formula; space group; system; theory; net magnetic moment [μB/atom]
tetragonal AuRh3Y2Ge4; P-4m2, #115; -; r²SCAN; 0.0
KNaMnO2; C2/m; -; r2SCAN+U; 0.0
trigonal SnV2O6; P-31m, #162; spins antiparallel between neighbouring (11-20) planes; r²SCAN; 0.0
trigonal Mo2SSe2Te; P3m1, #156; lattice parameters set to Hf2SSe2Te values; HSE06; 0.7
orthorhombic GaPd2; Pnma, #62; -; r²SCAN; 0.0
monoclinic YbPuP2O8; C2, #5; -; r²SCAN; 0.3
tetragonal InAuPbO5; P-4c2, #116; -; r2SCAN+rVV10; 0.0
rhombohedral CrMgF6; R-3, #148; -; PBEsol+SOC; 0.2
monoclinic Mn3Pb2O8; C2/m, #12; -; r2SCAN+U+rVV10; 0.7
rhombohedral V2Ta6LaSr7O24; R3, #146; -; r²SCAN; 0.1
hexagonal AuCeGe; P63mc, #186; biaxially strained by -2.4% in the (11-20) plane, cell otherwise fixed; PBEsol; 0.3
Ba2CaPtO6; Fm-3m; -; r²SCAN; 0.2